Simulation summary

Calculations on P4/nmm SrTiN2(001) on Fd-3m Ge(100) with r²SCAN+rVV10 yield a minimum distance across the interface d<sub>min</sub> of 1.98 Å and an interface dipole Δ of -3.22 eV. With r²SCAN, we obtain for tetragonal La<sub>2</sub>MgPt<sub>4</sub>Zn<sub>3</sub> [P-4m2] an electronic density of states N(E<sub>F</sub>) with SO coupling of 0.43 per eV per atom and a cohesive energy per atom with spin-orbit coupling (SOC) of 4.31 eV/atom. Calculations on triclinic Au<sub>5</sub>In<sub>2</sub>Ga [P1] with r²SCAN yield a bulk modulus B<sub>0</sub> of 85 GPa. Calculations on orthorhombic Zr<sub>2</sub>ZnC [Cmcm] with r²SCAN yield a modulus of elasticity in shear of 64.6 GPa, an E-modulus of 167 GPa, a Poisson's ratio ν of 0.29, a mass density of 6.60 g/cm^3, a bulk modulus of elasticity of 132 GPa and an A<sub>U</sub> of 3.3. With r²SCAN, we obtain for tetragonal Ti<sub>2</sub>Co<sub>2</sub>Zn [P4/mbm] an abs. cross section per particle volume (small sphere in water, 400–700 nm) of 11 μm²/μm³ and an abs. cross section per particle volume (small sphere in water, 700–1350 nm) of 4.6 μm²/μm³. Calculations on PbMgSn2Br8 [P2/m] with r²SCAN+rVV10 yield an average partial charge on lead by Bader partitioning of 1.22 e, an average partial charge on magnesium by Bader partitioning of 1.72 e, an average partial charge on tin by Bader partitioning of 1.22 e and an average partial charge on bromine by Bader partitioning of -0.67 e. Calculations on Ni on Zr's site in BaZrO3 [I4/mcm] (in the growth that favours it most) with r²SCAN with HSE06 band edges (remark: further charges may be stable) yield an E<sub>f</sub>(q = +2, E<sub>F</sub> = E<sub>VBM</sub>) of -0.01 eV, an E<sub>f</sub>(q = +1, E<sub>F</sub> = E<sub>VBM</sub>) of 1.61 eV, an E<sub>f</sub>(q = 0, E<sub>F</sub> = E<sub>VBM</sub>) of 1.67 eV, an E<sub>f</sub>(q = -1, E<sub>F</sub> = E<sub>VBM</sub>) of 3.38 eV, an E<sub>f</sub>(q = -2, E<sub>F</sub> = E<sub>VBM</sub>) of 5.03 eV and an E<sub>f</sub>(q = -3, E<sub>F</sub> = E<sub>VBM</sub>) of 10.35 eV. Calculations on Si vacancy in Cd2Si2AsP3 [C2] with r²SCAN with HSE06 band edges (remark: further charges may be stable) yield a 300 K emission peak width (FWHM) for capture of a CBM electron by the +1 charge state of 0.40 eV.